TiSi3C4 (P-4m2) / GFN1-xTB (tight binding) / unit-cell volume: 90.53 Å³ / number of atoms in the cell: 8
Ba2IP (R-3m, No. 166) / MACE-MPA-0 (machine-learned potential) / unit-cell volume (hexagonal axes, 12 atoms): 490.6 Å³
CsCl-type cesium bromide (Pm-3m, No. 221) / PBEsol / unit-cell volume (2 atoms): 76.31 Å³
Sr2CoO3Cl (P4/nmm) / r2SCAN / unit-cell volume (Z = 2): 219.1 Å³ / volume per atom: 15.65 Å³
BaCO3 (barium carbonate) (R3m, No. 160) / optB86b-vdW / unit-cell volume (hexagonal axes): 218.7 Å³ / number of formula units Z: 3
Bi2GeO8Te (I-4, No. 82) / r2SCAN / unit-cell volume: 314.6 Å³ / number of formula units Z: 2
O3Y (Cmcm, No. 63) / PBEsol / unit-cell volume (Z = 4): 179.2 Å³
MgZrF6 (Fm-3m) / MACE-MPA-0 (machine-learned potential) / unit-cell volume (32 atoms): 531.0 Å³
Al8SSe5Te2 (Pm, No. 6) / PBE+D3(BJ) / unit-cell volume (16 atoms): 412.8 Å³
CV3Zr (Pnma, No. 62) / r2SCAN / unit-cell volume: 260.2 Å³ / number of formula units Z: 4
Li4NpO5 (I4/m, No. 87) / SevenNet-0 (machine-learned potential) / unit-cell volume (20 atoms): 202.8 Å³
WMoIrO9 (P4mm) / PET-OMAD-S (machine-learned potential) / unit-cell volume: 162.3 Å³ / number of formula units Z: 1
Cu2Te3 (C2/m, No. 12) / r2SCAN+rVV10 / unit-cell volume: 460.0 Å³ / number of formula units Z: 4
Br2Cl2Co (P-3m1, No. 164) / r2SCAN+rVV10 / unit-cell volume: 124.1 Å³ / number of formula units Z: 1
AsB4P3 (Pmn21, No. 31) / HSE06 / unit-cell volume (16 atoms): 192.6 Å³
Se2Sr (I4/mcm, No. 140) / r2SCAN / unit-cell volume (Z = 4): 334.8 Å³